Ni3Cu2Zn3 (Immm)
functional: PBEsol
volume of the conventional unit cell: 184.1 Å³
number of formula units Z: 2